Simulation summary

TaBe$_{3}$ (R$\bar{3}$m), spin-orbit: if heavy
functional: the bands' velocities (r2SCAN, with PBEsol's spin-orbit correction)
plasma energy in r2SCAN, with any correction for spin-orbit coupling: 3.49 eV

Pt6AsTe3 (R3m), spin-orbit: if heavy
functional: the bands' velocities (r2SCAN, with PBEsol's spin-orbit correction)
plasma energy in r2SCAN, with any correction for spin-orbit coupling: 3.70 eV